First-principles data

Calculations on a N-on-O substitution in RbDyO2 (R-3m, rhombohedral) with r2SCAN with HSE06 band edges (remark: 4f levels left out) yield a transition level above valence band (+1/0) of 1.41 eV and a transition level below conduction band (+1/0) of 3.67 eV.
Calculations on Nd on Mo's site in MoTe2 (P-6m2) (site 1a at 0 0 0) with HSE06 hybrid DFT (remark: further charges may be stable; 4f levels left out) yield a transition level above valence band (0/-1) of 0.41 eV and a transition level below conduction band (0/-1) of 0.87 eV.
Calculations on a La-on-Sr substitution in strontium tin oxide (Imma, orthorhombic) with r2SCAN with HSE06 band edges (remark: further charges may be stable; The perfect crystal gains by a distortion that a defect or a carrier set off in another calculation, so it is probably unstable at 0 K, and these numbers are for the undistorted form) yield a transition level above valence band (+1/0) of 3.45 eV and a transition level below conduction band (+1/0) of 0.02 eV.
Calculations on a Cl-on-O substitution in Ca4NiO6 (R-3c, rhombohedral) with r2SCAN with HSE06 band edges (remark: further charges may be stable) yield a transition level above valence band (+1/0) of 1.67 eV and a transition level below conduction band (+1/0) of 1.37 eV.
Calculations on Li on the K site in K2LiAlH6 (R-3m, rhombohedral) (6c site (0, 0, 0.29)) with HSE06 hybrid DFT yield a transition level above valence band (+2/0) of 1.22 eV and a transition level below conduction band (+2/0) of 2.46 eV.
With HSE06 hybrid DFT, we obtain for a H interstitial in 3R-LaCuO2 (remark: further charges may be stable) a transition level above valence band (+1/-1) of 2.25 eV and a transition level below conduction band (+1/-1) of 1.62 eV.
With r2SCAN+rVV10 with HSE06 band edges, we obtain for N on Se's site in WMoSe2S2 (P-6m2) a transition level above valence band (0/-1) of 0.43 eV and a transition level below conduction band (0/-1) of 0.82 eV.
Calculations on a Si-on-O substitution in a-Hf33.33O66.67 (mean of the individual site values) with r2SCAN meta-GGA (remark: the same calculation in HSE06 failed its lab check; a learned potential made the glass) yield a transition level above valence band (+2/+1) of 3.11 eV, a transition level above valence band (+1/0) of 2.89 eV, a transition level above valence band (0/-1) of 3.68 eV, a transition level above valence band (-1/-2) of 3.59 eV, a transition level above valence band (+2/0) of 3.00 eV and a transition level above valence band (0/-2) of 3.64 eV.
Calculations on Mg on Sc's site in ScI3 (R-3) with r2SCAN+rVV10 with HSE06 band edges (remark: further charges may be stable) yield a transition level above valence band (0/-1) of 0.66 eV and a transition level below conduction band (0/-1) of 2.38 eV.
Calculations on a defect pair of a Si-on-Ga substitution and a C-on-O substitution in β-gallium sesquioxide with r2SCAN meta-GGA (remark: C_O–Si_Ga(+5) may not be converged) yield a transition level above valence band (+5/+1) of 1.14 eV.
Calculations on a F-on-O substitution in beta-lithium orthophosphate (Pmn2_1, orthorhombic) (at (0, 0.82, 0.83), Wyckoff 2a) with HSE06 hybrid DFT yield a transition level above valence band (+1/-1) of 5.14 eV and a transition level below conduction band (+1/-1) of 2.87 eV.
Calculations on an Al vacancy in AgMg2AlSe4 (I-42m, tetragonal) with r2SCAN+rVV10 with HSE06 band edges (remark: further charges may be stable) yield a transition level above valence band (+2/+1) of 0.00 eV, a transition level below conduction band (+2/+1) of 2.90 eV, a transition level above valence band (+1/0) of 0.95 eV, a transition level below conduction band (+1/0) of 1.96 eV, a transition level above valence band (0/-1) of 1.37 eV and a transition level below conduction band (0/-1) of 1.54 eV.
Calculations on Pt on the Cd site in CdPtGeO5 (C2/c, monoclinic) with HSE06 hybrid DFT yield a transition level above valence band (0/-1) of 1.82 eV and a transition level below conduction band (0/-1) of 0.54 eV.
With r2SCAN with HSE06 band edges, we obtain for a H interstitial in Cu2WO4 (P-1, triclinic) a transition level above valence band (+1/0) of 1.44 eV, a transition level below conduction band (+1/0) of 0.90 eV, a transition level above valence band (0/-1) of 1.61 eV and a transition level below conduction band (0/-1) of 0.73 eV.
Calculations on a defect pair of a Li-on-Be substitution and a B-on-Be substitution in wurtzite beryllium monoxide (P6_3mc, hexagonal) with r2SCAN meta-GGA (remark: some electrons of B_Be–Li_Be(-4) may be the host's own; B_Be–Li_Be(-4) may not be converged; B_Be–Li_Be(-6) can rearrange into a lower defect; some electrons of B_Be–Li_Be(-6) may be the host's own; B_Be–Li_Be(-6) may not be converged) yield a transition level above valence band (-4/-6) of 8.66 eV.
Calculations on Sn vacancy in SnB4O7 (Pmn21) with HSE06 hybrid DFT (remark: further charges may be stable) yield a transition level above valence band (-1/-2) of 0.66 eV and a transition level below conduction band (-1/-2) of 4.14 eV.
Calculations on Sb on Sn's site in Cu2MgSnS4 (I-42m) with HSE06 hybrid DFT yield a transition level above valence band (+1/0) of 0.76 eV, a transition level below conduction band (+1/0) of 0.71 eV, a transition level above valence band (0/-1) of 1.36 eV and a transition level below conduction band (0/-1) of 0.12 eV.
With r2SCAN with HSE06 band edges, we obtain for Mo on W's site in W2O3(PO4)2 (Pnma) (site 4c at 0.2 0.25 0.6) (remark: Its formation energy is below zero at every Fermi level, so either the crystal takes up this defect in bulk, or a competing phase that would limit it isn't listed) a transition level above valence band (0/-1) of 3.30 eV and a transition level below conduction band (0/-1) of 0.66 eV.
Calculations on Zn on Mg's site in MgCN2 (P63/mmc) with r2SCAN with HSE06 band edges yield a transition level above valence band (0/-1) of 4.67 eV and a transition level below conduction band (0/-1) of 0.30 eV.
Calculations on a Gd-on-Ca substitution in Ca3In2As4 (Pnnm, orthorhombic) (at (0, 0, 0), Wyckoff 2a) with HSE06 hybrid DFT (remark: 4f levels left out) yield a transition level above valence band (+1/0) of 0.88 eV and a transition level below conduction band (+1/0) of 0.00 eV.
With r2SCAN with HSE06 band edges, we obtain for an Al-on-Zn substitution in Mg2CdZnS4 (I-42m, tetragonal) a transition level above valence band (+1/0) of 3.40 eV and a transition level below conduction band (+1/0) of 0.06 eV.
With HSE06 hybrid DFT, we obtain for a N-on-O substitution in Rb2In2(Te4O10)(TeO3)2 (P-1, triclinic) (Wyck. 2i, x/a = 0.23, y/b = 0.57, z/c = 0.73) a transition level above valence band (+3/+2) of 0.69 eV and a transition level below conduction band (+3/+2) of 3.61 eV.
With r2SCAN with HSE06 band edges, we obtain for a Cs vacancy in CsSm(CO3)2 (C2/c, monoclinic) (remark: further charges may be stable; 4f levels left out) a transition level above valence band (0/-1) of 1.51 eV and a transition level below conduction band (0/-1) of 4.53 eV.
Calculations on W on Hf's site next to Y on Zr's site in HfZrO4 (Pc) (an ordered alloy) with PBE0 (remark: some electrons of W_Hf–Y_Zr(-4) may be the host's own) yield a transition level above valence band (-3/-4) of 5.57 eV.